First-principles data

We ran r²SCAN with HSE06 band edges on Ga vacancy in In3GaO6 [R-3] (site 3a at 0 0 0) and found that its (1+/2+) thermodynamic transition level above the valence band edge is 0.72 eV, its (1+/2+) thermodynamic transition level below the conduction band edge is 2.28 eV, its (0/1+) thermodynamic transition level above the valence band edge is 1.47 eV, its (0/1+) thermodynamic transition level below the conduction band edge is 1.52 eV, its (3−/2−) thermodynamic transition level above the valence band edge is 2.15 eV and its (3−/2−) thermodynamic transition level below the conduction band edge is 0.84 eV.